Within DFT (r2SCAN), In3S4 in Fd-3m is found to have a unit cell volume (56 atoms) of 1349 Å³ and a volume per atom of 24.10 Å³.
Within DFT-PBEsol, AuAgNa8Br6 in No. 71 is found to have a unit cell volume (32 atoms) of 845.6 Å³ and a volume per atom of 26.42 Å³.